First-principles data

| formula | space group | case | method | remark | result |
|---|---|---|---|---|---|
| Mn₂RuSi(110) surface | No. 216 | Mn₂RuSi-terminated, with Mn₂RuSi beneath | r²SCAN | - | Si surface-atom displacement along the outward normal, referenced to the slab center 0.01 Å; Ru surface-atom displacement along the outward normal, referenced to the slab center -0.15 Å |
| Ga₄Mn | No. 229 | +4.5% shear, axes [110] and [001] | PBEsol+DMFT | not the ground state | largest persistent d-electron local moment in the paramagnet 0.675 Bohr magnetons; maximum short-time (τ = 0) d-shell moment 2.000 Bohr magnetons; ratio of the quasiparticle effective mass to the band mass 1.690 |
| AlBaSn₃ | No. 63 | - | r²SCAN | - | ħω_p (intraband, unscreened) 5.06 eV; unscreened plasma energy (minimum over polarisation directions) 1.57 eV; lowest plasmon energy ħω_pl 11.68 eV; solar absorptance αs (opaque) 37 %; T_vis of a 10 nm film 20 %; width of the hyperbolic region 0.69 eV |
| CuNi | No. 141 | - | r²SCAN | - | σ_abs/V for a small spherical nanoparticle in water at λ = 400–700 nm 18 μm²/μm³; σ_abs/V for a small spherical nanoparticle in water at λ = 700–1350 nm 3.7 μm²/μm³ |
| AlAuZr | No. 187 | - | r²SCAN | - | L* value 76; CIELAB a* 1; b* 3; C* 3 |
| Ag₃As₃In₂O₁₂ | No. 15 | - | r²SCAN | - | stiffness matrix element C46 -2.4 GPa |
| Ag₃Mg₂Sr | No. 63 | - | r²SCAN | - | minimum magnesium–silver bond distance d_min 2.76 Å; NN Ag–Ag separation 2.78 Å; minimum strontium–silver bond distance d_min 3.34 Å |
| CaO₆Y₂Zr | No. 146 | - | r²SCAN | - | vibrational frequency with the highest IR intensity 309 1/cm; IR intensity of the most intense mode 2513 km/mol; total IR intensity 9460 km/mol; highest polar LO phonon frequency 658 1/cm |
| AuSnTe₃Y | No. 63 | - | r²SCAN+rVV10 | - | L* value 77; CIELAB a* 0.00; b* -3; C* 3 |
| Cu₅Mg | No. 189 | - | r²SCAN | - | resistivity–mean free path product along the worst axis 8.97 ×10⁻¹⁶ Ω m² |
| BiLaSe₄Tl₂ | No. 10 | - | r²SCAN+rVV10 shifted to the HSE06 gap | - | calculated offset of the absorption onset above the band gap 0.69 eV; E_onset (direct absorption, α = 10/μm) 2.35 eV; direct optical absorption coefficient α at λ = 589 nm 6.0 per μm; limiting efficiency of a 0.5-micrometre-thick solar cell based on the direct absorption spectrum 15.1 % |
| Al₃RhSc₂ | No. 194 | - | r²SCAN | - | enthalpy of formation -0.82 eV per atom |
| C₆H₁₀N₈O₈Zn₃ | No. 14 | - | HSE | - | calculated bandgap 6.21 eV |
| CoLa₈Rh₂Ru | No. 10 | - | r²SCAN | - | plasma energy 2.48 eV; square root of the mean-square Fermi velocity 3.13 ×10⁵ m/s; ρλ 26.6 ×10⁻¹⁶ Ω m²; min. plasma freq. 2.15 eV; maximum plasma frequency 2.74 eV; ρ × λ (best axis) 22.4 ×10⁻¹⁶ Ω m² |
| Br₈Ga₂NpSr | No. 10 | - | r²SCAN+rVV10 | - | energy above the ground-state hull 165 meV per atom; cohesive energy of the solid 3.47 eV per atom; crystallographic density Dx 4.35 g/cm³ |
| C₈H₉Cl₂NO₄ | No. 2 | - | r²SCAN+rVV10 | - | pressure derivative of the band gap -24.7 meV/GPa; calculated slope of Eg versus the natural logarithm of volume 0.31 eV; calculated direct-gap volume deformation potential aV 0.28 eV; bulk modulus 12.6 GPa |
| FInO₃Se | No. 11 | - | HSE | - | calculated direct gap Eg^dir 5.18 eV; calculated SOC-corrected band gap 4.46 eV |
| Rh4Ge3Si | Pm | - | r²SCAN | - | minimum rhodium–silicon bond distance d_min 2.41 Å; minimum rhodium–germanium bond distance d_min 2.46 Å |
| AlPtSi | No. 129 | - | TASK | - | near-Fermi-level density of states (DOS, window half-width ≈ 0.2 eV) 0.290 states/eV per atom |
| F₇LaRh | No. 14 | - | r²SCAN | - | stiffness matrix element C11 81.2 GPa; stiffness matrix element C12 24.0 GPa; stiffness matrix element C13 39.1 GPa; stiffness matrix element C22 41.3 GPa; stiffness matrix element C23 31.1 GPa; stiffness matrix element C33 74.0 GPa |
| C₂NaO₆Rh | No. 148 | - | r²SCAN | - | modulus of rigidity 43.4 GPa; tensile modulus 110 GPa; Poisson ratio 0.26; crystallographic density Dx 3.96 g/cm³; bulk modulus 67.2 GPa; Ranganathan–Ostoja-Starzewski anisotropy index 2.2 |
| Ag3Au2 | Immm | - | r²SCAN | - | V/N 17.4 Å3/atom |
| Ni2Se3 | R-3m | - | rVV10 | - | V/N 18.0 Å3/atom |
| Mg4Ga2N | I41/amd | - | r²SCAN | - | modulus of rigidity 62.1 GPa; tensile modulus 146 GPa; Poisson ratio 0.17; crystallographic density Dx 3.69 g/cm³; bulk modulus 73.8 GPa; Ranganathan–Ostoja-Starzewski anisotropy index 0.13 |
| dysprosium aluminate | No. 62 | - | r²SCAN | - | conduction band edge slope dE_c/dT at 300 K with fixed lattice parameters -0.43 meV/K; zero-point shift ΔE_CBM excluding lattice expansion -293 meV; CB edge energy shift ΔEc at 300 K excluding lattice expansion -364 meV |
| non-crystalline Ge–Te–Se–S (30 at.% Ge, 26 at.% Te, 16 at.% Se and 28 at.% S) | - | - | r²SCAN with HSE06's shift | a learned potential made the glass | refractive index at 1550 nm 2.752 |
| Bi₂O₆Sr | No. 162 | - | r²SCANh | - | calculated HOMO-LUMO energy gap ΔEHL 2.508 eV |
| CNi₂ | No. 58 | - | r²SCAN+rVV10 | - | calculated bandgap 0.00 eV |
| barium yttrium oxide | No. 62 | 600 K | r²SCAN | - | κph ∥ a 2.1 W m⁻¹ K⁻¹; phonon thermal conductivity along b 4.3 W m⁻¹ K⁻¹; lattice thermal conductivity along the c axis 1.8 W m⁻¹ K⁻¹ |
| InMg₆Se₇Te₇Zn₇ | No. 146 | - | HSEsol | - | crystallographic density Dx 4.69 g/cm³; energy relative to competing phases 67 meV per atom |
| C₈H₁₈N₂NiO₆ | No. 4 | - | r²SCAN+rVV10 | - | electron m* (∥ a) 18 mₑ; b-axis electron effective mass 37 mₑ |
| Ibam Ba2ZnSb2(010) on Ia-3 Lu2O3(100) | - | - | r²SCAN+rVV10 with HSE06 band edges | - | hole barrier from Ba₂ZnSb₂ into Lu₂O₃ 3.87 eV; electron barrier from Lu₂O₃ into Ba₂ZnSb₂ -1.23 eV |